Computed values

r2SCAN+U predicts that Fe2TiV3(PO4)6 [P1, No. 1] has an electron density of states mass of 12 m_e, an effective density of conduction states at 300 K of 1.1e+21 per cm³, a distance to the next conduction band of its spin of 0.06 eV, a distance to the conduction bottom of the other spin of 1.01 eV, a hole mass of 6.0 m_e and a hole density of states mass of 4.2 m_e.